DFT results

According to r2SCAN meta-GGA, ZrSnF6 (No. 148) has a magnetic moment per formula unit of 0.00 μB.
At the HSE06 hybrid DFT level, Sr2TiCrO6 (No. 123) (remark: other calculations of this phase find no net moment) shows a magnetic moment of 2.0 μB/formula unit.
According to DFT (PBEsol), TiIn (No. 187) has a net moment per formula unit of 0.17 μB.
At the r2SCAN meta-GGA level, Ti4Ru5Sb2 (P-3m1) shows a total spin moment of 0.00 μB/formula unit.
At the BEEF-vdW level, ReOF4 (C2/c) (remark: other calculations of this phase find no net moment) shows a total spin moment of 1.00 μB/formula unit.
According to r2SCAN meta-GGA, TlCu3In6SiTe13 (No. 1) has a total magnetic moment of 0.00 μB per formula unit.
At the r2SCAN meta-GGA level, Zr6Co5Ru (No. 65) shows a total magnetic moment of 5.2 μB per formula unit.
At the r2SCAN+rVV10 level, AgZnBr3 (C222) shows a magnetic moment of 0.00 μB per formula unit.